1. La2O3/BaO-doped HfO2 glass (9.9 mol% La2O3 and 5.5 mol% BaO): r2SCAN+rVV10 (remark: a learned potential made the glass) site-averaged Ba Born charge 2.85 e, site-averaged Hf Born charge 4.84 e, site-averaged La Born charge 4.24 e, site-averaged O Born charge -2.50 e
2. Ti2InN (space group R3m), substitutional oxygen impurity at the nitrogen site, 1 of 7 replaced: LDA (remark: doubtful: it includes the strain energy of another functional's geometry) substitution energy E_sub -0.89 eV
3. ordered W0.5Mo0.5O2 (space group P21/c): r2SCAN+U bulk elastic modulus 230 GPa
4. LaY2MgAu4 (space group R-3m): r2SCAN number of electrons in occupied 5d states per La atom 2.3, La 5d-band center vs. EF (occupied states) -2.34 eV, number of electrons in occupied 4f states per La atom 0.2, La 4f-band center vs. EF (occupied states) -2.24 eV, number of electrons in occupied 4d states per Y atom 2.3, Y 4d-band center vs. EF (occupied states) -2.60 eV
5. corundum-type Ga2O3(0001) covered by Ni(111): r2SCAN+rVV10 (remark: this method failed a lab check: a work of adhesion's change between two substrates) ideal work of separation 1.45 J/m2, adhesion work (no more than twice the surface energy of the metal) 1.45 J/m2, θc 114 °
6. crystalline W/amorphous HfO2: r2SCAN with HSE06 band edges (remark: a learned potential made the glass; doubtful) p-SBH 3.988 eV
7. Mg2Pd4AuBi (space group R-3m): r2SCAN bandgap calculated with spin–orbit coupling (SOC) 0.00 eV
8. TmMgIn (space group P-62m): r2SCAN ħΩ_p 2.1 eV, vF,rms 0.56 ×10⁶ m/s, total density of states at EF (spin up + spin down) 0.13 per eV per atom, Eliashberg coupling constant λ 0.09, λtr 0.10, energy below which phonons contribute 50% of the transport coupling constant λtr 11 meV
9. La2RhAu3 (space group Pmm2): r2SCAN ε″ (interband, 3 eV) 11, ε″ (interband, 5 eV) 7.2
10. ZrSiO4 (space group I41/amd), Y on Zr's site next to interstitial H: r2SCAN metastable (0/-1) defect level above the top of the valence band 5.25 eV, metastable (-1/-2) defect level above the top of the valence band 3.14 eV
11. Mg2Pd6BAs (space group P-1): r2SCAN formation energy -0.47 eV per atom
12. ScHf2Rh (space group Immm): r2SCAN absorption cross section per particle volume (C_abs/V) for a small sphere immersed in water, 400 to 700 nm 17 μm²/μm³, absorption cross section per particle volume (C_abs/V) for a small sphere immersed in water, 700 to 1350 nm 5.2 μm²/μm³